Computed values

Al$_3$AuCu$_2$Zr$_3$ (P$\bar{6}$2m, #189) was studied in r2SCAN, where its avg. Bader charge (Zr) equals 1.47 e, its avg. Bader charge (Cu) equals -2.17 e, its avg. Bader charge (Au) equals -3.29 e and its avg. Bader charge (Al) equals 1.08 e.

Within r²SCAN+rVV10, Br$_9$Cs$_3$Er$_2$ (R$\bar{3}$c, #167) is found to have an avg. Bader charge (Cs) of 0.87 e, an avg. Bader charge (Er) of 2.00 e and an avg. Bader charge (Br) of -0.73 e.

In$_5$Ni$_2$Sr (Immm, #71) was studied in r2SCAN, where its avg. Bader charge (Sr) equals 1.40 e, its avg. Bader charge (Ni) equals -0.64 e and its avg. Bader charge (In) equals -0.02 e.

Ta2As (Pnnm) was studied in r2SCAN, where its avg. Bader charge (Ta) equals 0.71 e and its avg. Bader charge (As) equals -1.42 e.

Within r²SCAN+rVV10, Cl$_{18}$CsGdNb$_6$ (R3, #146) is found to have an avg. Bader charge (Cs) of 0.88 e, an avg. Bader charge (Gd) of 2.12 e, an avg. Bader charge (Nb) of 1.39 e and an avg. Bader charge (Cl) of -0.63 e.

Within r2SCAN, Ag$_4$Pd$_7$Pt (P$\bar{1}$, #2) is found to have an avg. Bader charge (Pd) of -0.05 e, an avg. Bader charge (Pt) of -0.26 e and an avg. Bader charge (Ag) of 0.14 e.

C$_{16}$H$_{14}$FeN$_5$O$_3$S (P$\bar{1}$, #2) was studied in r²SCAN+rVV10, where its avg. Bader charge (Fe) equals 1.25 e, its avg. Bader charge (C) equals 0.21 e, its avg. Bader charge (O) equals -0.71 e, its avg. Bader charge (N) equals -0.81 e, its avg. Bader charge (H) equals 0.14 e and its avg. Bader charge (S) equals -0.35 e.

La4AsPTe2 (P2/m) was studied in r²SCAN+rVV10, where its avg. Bader charge (La) equals 1.59 e, its avg. Bader charge (As) equals -1.80 e, its avg. Bader charge (P) equals -1.88 e and its avg. Bader charge (Te) equals -1.35 e.

IrSnTa$_6$ (Pm$\bar{3}$, #200) was studied in r2SCAN, where its avg. Bader charge (Ta) equals 0.53 e, its avg. Bader charge (Ir) equals -2.22 e and its avg. Bader charge (Sn) equals -0.95 e.

Within r²SCAN+rVV10, Ba$_{10}$Bi$_4$O$_3$ (I4/mmm, #139) is found to have an avg. Bader charge (Ba) of 1.21 e, an avg. Bader charge (Bi) of -1.89 e and an avg. Bader charge (O) of -1.49 e.

AlCoRuV (F$\bar{4}$3m, #216) was studied in r2SCAN, where its avg. Bader charge (V) equals 1.12 e, its avg. Bader charge (Co) equals -0.85 e, its avg. Bader charge (Ru) equals -2.18 e and its avg. Bader charge (Al) equals 1.92 e.

PtNiMn2N (P4/mmm) was studied in r2SCAN, where its avg. Bader charge (Mn) equals 1.13 e, its avg. Bader charge (Ni) equals 0.43 e, its avg. Bader charge (Pt) equals -1.21 e and its avg. Bader charge (N) equals -1.48 e.